## RbAg2NbS4 in C2/m
r2SCAN+rVV10 results
unit cell volume (Z = 4): 821.8 Å³
volume per atom: 25.68 Å³

## Cr$_8$N in No. 225
HSE results
unit cell volume (Z = 4): 386.0 Å³
volume per atom: 10.72 Å³

## SrMgO$_2$ in No. 129
B3PW91 results
unit cell volume: 110.2 Å³
number of formula units Z: 2

## B$_2$NP in No. 156
GFN1-xTB (tight binding) results
unit cell volume (4 atoms): 35.88 Å³

## Ba$_2$SrCaTe$_4$ in No. 10
WC results
unit cell volume: 299.4 Å³
number of formula units Z: 1

## CrB-type ScSi
SevenNet-0 (machine-learned potential) results
unit cell volume: 145.1 Å³
number of atoms in the cell: 8

## Ca₂HfBiO₆ in C2/m
GGA-PBEsol results
unit cell volume (Z = 2): 273.7 Å³

## PtAlCu$_2$ in No. 119
GGA-PBEsol results
unit cell volume: 102.9 Å³
number of atoms in the cell: 8